First-principles data

r2SCAN meta-GGA gives rhombohedral Hg3SnF6 (R-3) a conventional cell volume (hexagonal axes) of 536.4 Å³ and a number of formula units Z of 3.
SevenNet-l3i5+D3(BJ) (machine-learned potential) predicts that monoclinic Sc4AlN5 (C2/m) has a conventional cell volume of 213.8 Å³ and a number of formula units Z of 2.
r2SCAN meta-GGA predicts that hexagonal CoCuSn2 (P-6m2) has a conventional cell volume of 140.5 Å³ and a number of formula units Z of 2.
PET-MAD-S 1.6+D3(BJ) (machine-learned potential) predicts that Ba2ZnSeO6 (Fm-3m) has a conventional cell volume of 499.7 Å³, a number of atoms in the cell of 40 and a volume per atom of 12.49 Å³.
DFT (PBEsol) predicts that Ru2Ni3PtAl6 (Cm) has a conventional cell volume (24 atoms) of 304.1 Å³.
r2SCAN meta-GGA predicts that orthorhombic MgYGaSn (Pmmm) has a conventional cell volume (Z = 1) of 89.61 Å³.
DFT-LDA predicts that tetragonal Pd5SiP (P4/mmm) has a conventional cell volume (7 atoms) of 97.82 Å³.
PET-OMat-S (machine-learned potential) predicts that tetragonal YIn4As5 (I-4m2) has a conventional cell volume of 611.3 Å³ and a number of formula units Z of 2.
r2SCAN meta-GGA gives tetragonal VW6Os (I4/mmm) a conventional cell volume (Z = 2) of 245.8 Å³ and a volume per atom of 15.36 Å³.
r2SCAN meta-GGA predicts that tetragonal Ca2Th4P5 (I4/mmm) has a conventional cell volume (Z = 4) of 1097 Å³.
MACE-MPA-0 (machine-learned potential) predicts that cubic CrIr3 (Pm-3m) has a conventional cell volume (Z = 1) of 56.03 Å³ and a volume per atom of 14.01 Å³.
r2SCAN meta-GGA gives monoclinic ScNi2B2 (C2/c) a conventional cell volume (Z = 4) of 219.8 Å³.
optB88-vdW gives W2NbMoGe2Si6 (Pm) a conventional cell volume (Z = 1) of 175.8 Å³.
MACE-MPA-0 (machine-learned potential) gives orthorhombic HgHfTiAg (Cmm2) a conventional cell volume of 157.6 Å³ and a number of formula units Z of 2.
DFT (PBEsol) gives tetragonal RhCo2Pt2Al5 (P4/mmm) a conventional cell volume (Z = 1) of 128.8 Å³.
r2SCAN meta-GGA predicts that Nb3Al3C (Fd-3m) has a conventional cell volume (Z = 16) of 1642 Å³.
DFT (PBEsol) predicts that MoCu3 (Pmm2) has a conventional cell volume (4 atoms) of 50.08 Å³ and a volume per atom of 12.52 Å³.
DFT (PBEsol) gives CoRhAg2Cu4 (P4/nmm) a conventional cell volume (Z = 2) of 206.8 Å³.
EAM (force field) gives orthorhombic Ag5Au3 (Amm2) a conventional cell volume of 270.7 Å³ and a number of atoms in the cell of 16.
DFT (PBEsol) gives trigonal HgZnSe2 (P3m1) a conventional cell volume of 102.3 Å³ and a number of formula units Z of 1.
MACE-MPA-0 (machine-learned potential) predicts that cubic Sb2Ir2O7 (Fd-3m) has a conventional cell volume (Z = 8) of 1105 Å³.
r2SCAN meta-GGA gives Ta2NbPt8 (C2/m) a conventional cell volume (Z = 2) of 349.6 Å³ and a volume per atom of 15.89 Å³.
DFT (PBEsol) predicts that tetragonal CoPt5 (P4/mmm) has a conventional cell volume of 86.12 Å³, a number of formula units Z of 1 and a volume per atom of 14.35 Å³.
r²SCAN+rVV10 predicts that tetragonal Na2RaSrAs2 (P4/nmm) has a conventional cell volume (12 atoms) of 351.5 Å³.
PET-MAD-S 1.6 (machine-learned potential) predicts that Sc2InN3 (C2/m) has a conventional cell volume of 282.2 Å³ and a number of formula units Z of 4.
PBE+U gives Cr2CoV6O18 (P-1) a conventional cell volume (Z = 1) of 308.9 Å³ and a volume per atom of 11.44 Å³.
PET-OMat-S (machine-learned potential) gives orthorhombic Mn2Fe5Ni (Amm2) a conventional cell volume (Z = 2) of 180.7 Å³.
r2SCAN meta-GGA gives tetragonal FePd9Al2 (P4/mmm) a conventional cell volume (Z = 1) of 173.5 Å³.
DFT (PBEsol) gives trigonal NaLi5As2 (P3m1) a conventional cell volume of 139.7 Å³, a number of formula units Z of 1 and a volume per atom of 17.47 Å³.
PET-MAD-S 1.6+D3(BJ) (machine-learned potential) gives CF4 phase II a conventional cell volume (20 atoms) of 236.9 Å³.
r2SCAN meta-GGA predicts that tetragonal Pd4AgGaP (P4/mmm) has a conventional cell volume of 106.2 Å³ and a number of atoms in the cell of 7.
r²SCAN+rVV10 predicts that Tl2HgBr8 (C2/m) has a conventional cell volume of 736.6 Å³, a number of formula units Z of 2 and a volume per atom of 33.48 Å³.